{"formula": "MnP-type RhSb(011) surface", "case": "sites: 1", "xc": "RPA, on RPBE's structures", "RPA adsorption energy of O [eV]": 1.54, "RPA adsorption energy of OH [eV]": 0.46, "adsorption energy difference (O minus OH) in the random phase approximation [eV]": 1.07}
{"formula": "ordered CdTe₀.₅Se₀.₅(110) surface", "sg": "I4̄2d, tetragonal", "case": "sites: 1", "xc": "the study of adsorption in the RPA (on RPBE's orbitals and r²SCAN+rVV10's structures)", "RPA adsorption energy of O [eV]": 2.09, "RPA adsorption energy of S [eV]": 0.61, "E_ads(O) − E_ads(S) (RPA) [eV]": 1.47}